First-principles data

Compound & Symmetry & Case & Theory & Remark & Result \\
\hline
Ni3TeSe & P21/m & - & r2SCAN & - & slope of ln(magnetic moment) vs. ln(volume) 3.85; bulk modulus 84.9 GPa \\
Sr$_{2}$IrNiO$_{6}$(100) & I4/m, no. 87 & 5.5 Å thick film & LDA & - & electronic density of states near the Fermi level (within about 0.2 eV) 0.642 states/eV per atom; spin polarization around the Fermi energy 15.93 %; largest local spin magnetic moment μ$_{spin}$ 0.785 μ_B \\
Ti$_{4}$GaSnC$_{2}$ & P$\bar{6}$m2, no. 187 & - & r2SCAN & - & theoretical energy gap 0.00 eV \\
CaCdSn$_{2}$Se$_{4}$ & P2/m, no. 10 & Ca vacancy, Δμ at the growth limit of lowest defect ΔH$_{f}$ & r²SCAN+rVV10 with HSE06 band edges & - & formation energy ΔE$_{f}$ with the Fermi level at the center of the bandgap -0.04 eV \\
BaPdS$_{2}$(110) (Cmcm)/BaSnO$_{3}$(110) (Pm$\bar{3}$m) junction & - & - & r²SCAN+rVV10 & - & work per unit area to separate the interface into two free surfaces 0.674 J m⁻²; shortest nearest-neighbor distance across the interface 2.60 Å; interface dipole Δ -0.868 eV \\
HfZrTiNi$_{2}$Pd$_{2}$As$_{4}$ & Pm, no. 6 & - & r2SCAN & - & avg. Bader vol. (Hf) 13.4 Å³; avg. Bader vol. (Zr) 13.6 Å³; avg. Bader vol. (Ti) 10.4 Å³; avg. Bader vol. (Ni) 12.9 Å³; avg. Bader vol. (Pd) 18.5 Å³; avg. Bader vol. (As) 20.5 Å³ \\
CeSiI & P-3m1 & - & r²SCAN+rVV10 & - & per-atom electron population of the occupied Ce(5d) states 2.2; per-atom electron population of the occupied Ce(4f) states 1.2; cerium 4f band centre (filled states only, Fermi level at zero) -0.40 eV; per-atom electron population of the occupied Si(3p) states 2.7; per-atom electron population of the occupied I(5p) states 5.2; iodine 5p band centre (filled states only, Fermi level at zero) -3.68 eV \\
dicalcium stannate & Imma, no. 74 & N dopant on an O site, Wyckoff position 8h (0, 0.04, 0.25) & r²SCAN with HSE06 band edges & - & number of unpaired electrons per defect of charge 0 1; number of unpaired electrons per defect of charge -1 0.00 \\
amorphous Al34Hf34Y32 oxynitride with 32% N & - & - & r2SCAN & a learned potential made the glass & ε$_{s}$ 16.919 \\
Pd8GeBi2 & Immm & - & r2SCAN & - & ΔH$_{f}$ -0.27 eV/atom \\
C$_{18}$H$_{10}$Cl$_{2}$ & P$\bar{1}$, no. 2 & at a pressure of 6 GPa & r²SCAN+D3(BJ) & doubtful: two programs disagree under rVV10 & electron band mass 3.73 mₑ \\
Ti$_{3}$AlN(110) (Pm$\bar{3}$m)/BaGeF$_{6}$(01$\bar{1}$2) (R$\bar{3}$m) junction & - & - & r²SCAN+rVV10 & this method failed a lab check: work of separation & work per unit area to separate the interface into two free surfaces 2.17 J m⁻² \\
Ag$_{2}$Au$_{5}$Al$_{2}$ & C2/m, no. 12 & - & r2SCAN & - & absorption cross section per particle volume (C$_{abs}$/V) for a small sphere immersed in water, 400 to 700 nm 20 μm²/μm³; absorption cross section per particle volume (C$_{abs}$/V) for a small sphere immersed in water, 700 to 1350 nm 2.6 μm²/μm³ \\
Cs2HfF6 & P-3m1 & - & rVV10 & - & ΔH$_{f}$ -3.60 eV/atom \\
MgZrCuAu & F$\bar{4}$3m, no. 216 & - & r2SCAN & - & ε$_{1}$ at 633 nm -0.17; imaginary relative permittivity (2nk) at 633 nm 12 \\
BaCaMg$_{2}$Ni & P4/mmm, no. 123 & - & r2SCAN & - & free-carrier plasma frequency 3.14 eV; rms electron group velocity at E$_{F}$ 4.23 ×10⁵ m/s; resistivity–mean free path product (ρλ) 23.3 ×10⁻¹⁶ Ω m²; lowest plasma frequency ω$_{p}$ 2.97 eV; maximum plasma frequency 3.45 eV; electrical resistivity times electron mean free path (ρ·λ) for transport along the best axis 19.7 ×10⁻¹⁶ Ω m² \\